DFT results

- hexagonal Mn2PdTe3 [P-6m2]: r2SCAN+rVV10 unit-cell volume (Z = 2) 278.0 Å³
- monoclinic AlGa2InPSb3 [Cm]: LDA unit-cell volume 431.4 Å³, number of atoms in the cell 16, volume per atom 26.96 Å³